When BaZr2O5 [Cmmm] is calculated with DFT (r2SCAN), the ρ is 5.76 g/cc, the energy above the convex hull of competing phases is 100 meV atom⁻¹ and the crystal binding energy relative to isolated atoms is 7.00 eV/atom.
When cubic TiCuAl<sub>6</sub> [#225] is calculated with DFT (r2SCAN), the ρ is 3.753 g/cc, the average nearest-neighbour interatomic distance is 2.775 Å, the unit-cell parameter a is 7.850 Å and the average distance from the Ti site to its 12 nearest neighbors is 2.775 Å.
When Sn<sub>0.41</sub>In<sub>0.39</sub>Zn<sub>0.2</sub>O<sub>1.6</sub> glass is calculated with r²SCAN+rVV10 (remark: a learned potential made the glass), the mass density is 6.586 g/cc, the E is 109.927 GPa, the average cation coordination number is 5.451, the average bond length is 2.092 Å and the formation energy per atom (E<sub>form</sub>) is -1.747 eV/atom.
When orthorhombic Mn<sub>6</sub>CoIr [#38] is calculated with DFT (r2SCAN), the ρ is 8.87 g/cc.